Calculated properties

When λ-LaBO3(100)/monoclinic AsS2(100) is calculated with r2SCAN+rVV10 with HSE06 band edges, the barrier height for holes going from the film to the substrate is -2.08 eV and the barrier height for electrons going from the substrate to the film is 2.61 eV. We ran r2SCAN+rVV10 on rhombohedral SrSnTe2 (space group R-3m, no. 166) and found that its centroid of the Sr-projected phonon DOS is 106 cm^-1, its centroid of the Sn-projected phonon DOS is 70 cm^-1 and its centroid of the Te-projected phonon DOS is 84 cm^-1. We ran r2SCAN+rVV10 on MnTiTe3 (space group R-3) and found that its average volume per atom is 26.3 Å³/atom. We ran r2SCAN + SOC on monoclinic Zn3(AsO4)2 (space group C2/c, no. 15) and found that its valence-band spin splitting Δv is 0.00 meV, its VB spin-splitting coefficient α is 0.00 eV Å, its energy separation of the spin-split conduction bands is 0.00 meV and its spin-splitting parameter α of the conduction band is 0.00 eV Å. When CsCl-type TiPd (external pressure of 7.5 GPa) is calculated with r2SCAN, the calculated band gap is 0.00 eV. We ran r2SCAN on hexagonal BaPd3Ag2 (space group P6/mmm, no. 191) (remark: metallic, and in good metals electrons carry most of the heat) and found that its Wiedemann–Franz electronic thermal conductivity at 300 K is 50 W m-1 K-1, its K/G is 2.37, its longitudinal elastic wave velocity (vl) is 3.99 km/s, its vt is 2.07 km/s, its average elastic wave velocity vm is 2.32 km/s, its θD is 252 K and its lower limit of lattice thermal conductivity is 0.60 W m-1 K-1. We ran r2SCAN+rVV10 on a neutral Bi vacancy in orthorhombic BiSbS3 (space group Pnma, no. 62) (Bi-rich conditions) and found that its formation energy before geometry optimization is 4.62 eV and its ΔM_tot is 1 μB. When orthorhombic Co6Li2CdSi3 (space group Cmmm, no. 65) is calculated with PET-OMat-S (machine-learned potential) (remark: without LO-TO splitting), the highest optical phonon frequency at Γ is 428 cm^-1. When trigonal CsGeSbBr6 (space group P312, no. 149) is calculated with r2SCAN, the lowest ω_opt(Γ) (< 0 if imaginary) is -62.77 cm^-1, the ⟨ε∞⟩ is 3.637, the directionally averaged long-wavelength refractive index is 1.907 and the refractive index difference ne − no is -0.298. When SrAg2Al (space group R-3m) is calculated with r2SCAN, the Drude plasma frequency is 5.95 eV, the root mean square (RMS) electron velocity on the Fermi surface is 8.50 ×10⁵ m/s, the product of electrical resistivity ρ and carrier mean free path λ is 12.8 ×10⁻¹⁶ Ω m², the minimum plasma frequency is 3.01 eV, the Drude plasma energy (maximum over directions) is 6.97 eV and the figure of merit ρλ along the optimal transport axis is 9.72 ×10⁻¹⁶ Ω m². We ran r2SCAN on tetragonal DyIr2Si2 (space group I4/mmm, no. 139) and found that its Drude plasma frequency is 4.51 eV, its root mean square (RMS) electron velocity on the Fermi surface is 5.80 ×10⁵ m/s, its product of electrical resistivity ρ and carrier mean free path λ is 16.5 ×10⁻¹⁶ Ω m², its minimum plasma frequency is 3.90 eV, its Drude plasma energy (maximum over directions) is 5.53 eV and its figure of merit ρλ along the optimal transport axis is 11.8 ×10⁻¹⁶ Ω m². We ran Boltzmann equation in r2SCAN+rVV10 on rhombohedral AlAsO3 (space group R-3, no. 148) and found that its Wigner coherence term as a fraction of the total lattice thermal conductivity at 300 K (r2SCAN, Boltzmann transport) is 0.95 %, its mean phonon Γ/ω (r2SCAN+vdW, 300 K) is 0.9 % and its BTE-calculated mean phonon thermal conductivity κph at 300 K using the r²SCAN functional is 37.88 W m-1 K-1. We ran r2SCAN on tetragonal RhPtIn2 (space group P4/mmm, no. 123) and found that its dNN(Pt–In) is 2.83 angstrom and its dNN(Rh–In) is 2.83 angstrom. When orthorhombic Cl (space group Pbca, no. 61) (external pressure of 8 GPa) is calculated with r2SCAN-L, the harmonic average of the effective mass of holes over crystal directions is 1.872 m_e. When Sn2Ge3Se3Te2 (space group R-3m) is calculated with PET-MAD-S 1.6 (machine-learned potential), the ΔHf is -0.19 eV atom⁻¹. When orthorhombic Y2Ni2Au (space group Cmmm, no. 65) is calculated with r2SCAN, the nearest-neighbour Ni–Ni distance is 2.35 angstrom, the dNN(Ni–Au) is 2.71 angstrom and the dNN(Y–Ni) is 2.81 angstrom. When NaThMg2P2N (space group P4/nmm) is calculated with r2SCAN+rVV10, the ΔHf is -1.18 eV atom⁻¹. We ran r2SCAN+rVV10 on hexagonal Ta2Te5 (space group P63/mmc, no. 194) and found that its mass density is 8.23 g/cc, its ΔE vs. competing phases is 176 meV per atom, its cohesive energy is 4.38 eV atom⁻¹ and its total density of states (TDOS) at EF is 0.71 per eV per atom. We ran r2SCAN+rVV10 on C24H28B2N16O2Sr (space group P-1) and found that its elastic tensor component C11 is 16.1 GPa, its elastic tensor component C12 is 8.1 GPa, its elastic tensor component C13 is 12.4 GPa, its elastic tensor component C22 is 19.4 GPa, its elastic tensor component C23 is 11.5 GPa and its elastic tensor component C33 is 27.0 GPa. We ran r2SCAN+rVV10 on cubic Au3ZrTe4 (space group P-43m, no. 215) and found that its average volume of gold atoms by Bader partitioning is 27.1 Å3, its average volume of zirconium atoms by Bader partitioning is 14.9 Å3 and its average volume of tellurium atoms by Bader partitioning is 34.6 Å3. When tetragonal ordered Cs0.5K0.5NaTe (space group P4mm, no. 99) is calculated with PET-OMat-S (machine-learned potential), the lowest ω_opt(Γ) (< 0 if imaginary) is 48.73 cm^-1. We ran r2SCAN on trigonal CaScNi2Ge2 (space group P-3m1, no. 164) and found that its ΔHf is -0.72 eV atom⁻¹. When tetragonal WPt2Zn (space group P4/mmm, no. 123) is calculated with r2SCAN, the asymmetry parameter η of the W EFG tensor is 0.00, the Vzz(Zn) is -1.63 ×10²¹ V/m², the asymmetry parameter η of the Zn EFG tensor is 0.00, the Zn quadrupolar coupling magnitude is 4.80 MHz and the maximum zinc nuclear quadrupole resonance (NQR) frequency is 1.44 MHz. We ran HSE06 on K3BaCu7S6 (space group C2/m) and found that its calculated smallest direct band-gap energy Eg,dir is 1.16 eV and its calculated band gap including spin-orbit coupling is 1.11 eV. We ran r2SCAN shifted to the HSE06 gap on CmSbO4 (space group P21/c) and found that its RI (long-wavelength limit) is 2.02, its ε∞ is 4.07, its RI at 589 nm is 2.06, its long-wavelength birefringence is 0.046, its 589 nm birefringence is 0.048 and its Vd is 33. When the La2SiO5(100)/Pt(001) interface is calculated with r2SCAN+rVV10 (remark: this method failed a lab check: a work of adhesion's change between two substrates), the work of separation (WoS) is 1.23 J/m^2, the Wad (capped at 2γ_metal) is 1.23 J/m^2 and the Young's contact angle is 120 °. We ran r2SCAN on Y2MgZn2 (space group P4/mbm) and found that its compression modulus is 61 GPa. When monoclinic Y3Ru2Ga4 (space group C2/m, no. 12) is calculated with r2SCAN, the width of the hyperbolic frequency range is 0.00 eV and the mean imaginary part of the interband dielectric function from 800 to 2500 nm is 37. We ran r2SCAN on LaIr2SnP (space group P4/nmm) and found that its ρλ along the worst axis is 41.3 ×10⁻¹⁶ Ω m². When monoclinic InPuCl4 (space group C2/c, no. 15) is calculated with r2SCAN+U, the average volume per atom is 32.2 Å³/atom. We ran r2SCAN with HSE06 band edges on a Mo interstitial in rocksaline MgMoN2 (at the allowed chemical potentials that minimize its formation energy) and found that its formation energy at the VBM for charge state +1 is 13.18 eV, its formation energy at the VBM for charge state 0 is 13.83 eV and its formation energy at the VBM for charge state -1 is 15.15 eV. We ran LDA on the (11-20) surface plane of rhombohedral ordered Rb0.8K0.2H (space group R-3m, no. 166) (t_film = 4.1 Å) and found that its E_vac − E_VBM is 3.24 eV.